Simulation summary

DFT (LDA) run on orthorhombic Ga10Mn2HfSr in Pmmm finished: unit-cell volume = 229.9 Å³, number of formula units Z = 1
DFT-r2SCAN run on hexagonal Mo5N9 in P-6m2 finished: unit-cell volume = 133.4 Å³, number of formula units Z = 1
PET-MAD-S 1.6 (machine-learned potential) run on Ba3HfTi2P6 in C2/m finished: unit-cell volume = 562.0 Å³, number of formula units Z = 2, volume per atom = 23.42 Å³
DFT-PBEsol run on orthorhombic Ga4Ca2Sr in Immm finished: unit-cell volume = 355.5 Å³, number of atoms in the cell = 14, volume per atom = 25.40 Å³
r²SCAN+rVV10 run on monoclinic SnBi2S5 in P21/m finished: unit-cell volume (Z = 2) = 430.7 Å³
DFT-r2SCAN run on tetragonal NiMgCa2Ba in P4/mmm finished: unit-cell volume (5 atoms) = 163.2 Å³
r²SCAN+rVV10 run on Cs3HTe2 in P21/c finished: unit-cell volume = 1032 Å³, number of formula units Z = 4, volume per atom = 42.99 Å³
vdW-DF2 run on tetragonal Ir2Zr2La in I4/mmm finished: unit-cell volume = 244.9 Å³, number of formula units Z = 2